| Crystal | Space group | Case | Method | Remark | Result |
|---|---|---|---|---|---|
| Sc-Zn compound Sc4Zn | I4/mmm | - | r2SCAN | - | lightness in the CIE L*a*b* color space 73; CIELAB red-green coordinate a* 1; colour coordinate b* 1; chroma C* 1 |
| Co10 Mo2 Sc1 Ta2 Zn5 | I4/mmm | double counting: fixed, bands: pbesol, kelvin: 600 | PBEsol+DMFT at 600 K with a fixed double counting | - | smaller of the magnetic-ion shares of the valence and conduction band edge states in DMFT, taken as 0 when no gap exists or a wide band sets it 0.00 % |
| alpha-quartz SiO2 | P3221 | Mg on Si's site next to interstitial F | HSE06 | Mg_Si–F_i(+2) can rearrange into a lower defect; the host may rearrange around Mg_Si–F_i(+2); Mg_Si–F_i can rearrange into a lower defect | net spin moment at charge +2 1 Bohr magnetons |
| lithium metatantalate | Pnma | electron carriers | HSE06 + spin-orbit coupling | - | S (300 K, doping 1e+18 cm⁻³) -500 μV/K; S (300 K, doping 1e+19 cm⁻³) -305 μV/K; S (300 K, doping 1e+20 cm⁻³) -130 μV/K; S (300 K, doping 1e+21 cm⁻³) -34 μV/K |
| ZrCo2Zn | P4/mmm | - | r2SCAN | - | total magnetic moment per atom 0.00 μB/atom |
| Mg2Pd8Zn | P4/mmm | - | r2SCAN | - | nearest-neighbour bond length d(Pd–Zn) 2.51 Å; nearest-neighbour bond length d(Mg–Pd) 2.75 Å; nearest-neighbour spacing d(Pd–Pd) 2.77 Å |
| Ba1 F7 P1 | P-1 | Y replacing Ba | r2SCAN with HSE06 band edges | - | E(1+/1-) - E_VBM 5.52 eV; E_CBM - E(1+/1-) 3.16 eV |
| mercury indium selenide Hg5In2Se8 | I-4m2 | - | r2SCAN+rVV10 | - | nearest-neighbour bond length d(Hg–Se) 2.60 Å; nearest-neighbour bond length d(In–Se) 2.61 Å |
| As3 Ge1 Pt4 Sr2 | P-4m2 | - | r2SCAN | - | nearest-neighbour bond length d(Pt–As) 2.52 Å; nearest-neighbour bond length d(Pt–Ge) 2.53 Å; nearest-neighbour bond length d(Sr–Ge) 3.34 Å |
| strontium platinum boride Sr2Pt5B4 | C2/m | - | r2SCAN | - | mean imaginary part of the interband dielectric function from 800 to 2500 nm 26 |
| Pm-3m TmTl(110) on Fm-3m SrO(100), fit 2 | - | - | r2SCAN+rVV10 | this method failed a lab check: work of separation | work of separation 1.17 J m⁻² |
| potassium thallium gallium bromide K3Tl2GaBr6 | C2/m | - | r2SCAN+rVV10 | - | hole eff. mass (b direction) 5.0 m₀; hole eff. mass (2° from [10−1]) 5.0 m₀; hole eff. mass (24° from ab-plane normal) 11 m₀ |
| chalcopyrite NaPN2 | I-42d | - | r2SCAN | - | maximum e33 over all directions 0.91 C/m²; piezoelectric coefficient d33 maximized over crystal orientation 5.5 pC/N; largest shear piezoelectric strain coefficient 22.6 pC/N; absolute hydrostatic piezoelectric constant dh 0.0 pC/N; effective g33 along the optimum direction 60.2 mV m/N; (k_t²)_max 3.4 % |
| YbBi2 | Cmcm | - | r2SCAN+rVV10 | - | N(EF) 0.53 per eV per atom |
| Ag-In compound Ag6In | R-3 | - | r2SCAN | - | optical reflectivity R at 450 nm 63 %; optical reflectivity R at 550 nm 85 %; optical reflectivity R at 633 nm 89 %; optical reflectivity R at 650 nm 90 % |
| TiWO5 | P-1 | - | r2SCAN+rVV10 | - | mean atomic volume 11.1 Å^3/atom |
| Co-Ni-Cu compound Co2Ni3Cu | P4/mmm | - | r2SCAN | - | modulus of the copper nuclear quadrupole coupling e²Qq/h 3.88 MHz; highest pure quadrupole resonance frequency of copper 1.94 MHz |
| scandium chromium aluminum germanide Sc3CrAl3Ge2 | P-62m | - | r2SCAN | - | total magnetic moment per atom 0.00 μB/atom |
| titanium diantimonide | I4/mcm | - | r2SCAN + spin-orbit coupling | The undoped crystal's own electrons and holes change the coefficient by 10 μV/K or more up to 10²¹ per cm³ at 300 K, up to 10²¹ at 600 K and up to 10²¹ at 900 K, and the second set's often at heavier doping and lower temperature too. Those values, of which some even have their sign reversed, hang on the overlap, and on giving electrons and holes the same relaxation time. HSE06 gives these bands no gap | intrinsic charge-carrier density (ni, 300 K) 3.5e+20 per cm³; intrinsic charge-carrier density (ni, 600 K) 4.7e+20 per cm³; intrinsic charge-carrier density (ni, 900 K) 6.7e+20 per cm³ |
| Ca-Ag-Ga compound Ca3AgGa2 | P4/mmm | - | r2SCAN | - | hyperbolic bandwidth 0.00 eV; mean imaginary part of the interband dielectric function from 800 to 2500 nm 27 |
| triclinic FeVO4 | P-1 | - | r2SCAN+U | - | mean Bader charge on iron atoms 2.00 e; mean Bader charge on vanadium atoms 2.32 e; mean Bader charge on oxygen atoms -1.08 e |
| hafnium tantalum niobium sulfide HfTaNb2S8 | C2/m | - | rVV10 | - | average DOS within approximately ±0.4 eV of the Fermi level 0.392 states/eV per atom; Voigt–Reuss–Hill shear modulus 29.95 GPa; polycrystalline Young's modulus (Hill) 73.89 GPa; Hill-averaged Poisson ratio 0.234 |
| As1 Mg1 O5 V1 | P212121 | 600 K | r2SCAN | - | intragrain lattice thermal conductivity along a for a grain size of 100 nm 1.1 W m⁻¹ K⁻¹; intragranular κ_lat along the b axis (grain size 100 nm) 1.1 W m⁻¹ K⁻¹; lattice thermal conductivity along the c axis within a single 100 nm grain 1.5 W m⁻¹ K⁻¹ |
| iron cobalt aluminum silicide Fe2Co2Al3Si | P4/mmm | ordered P4/mmm structure with 17% unlike-atom pairs | PBEsol | - | mean atomic volume 11.1 Å^3/atom |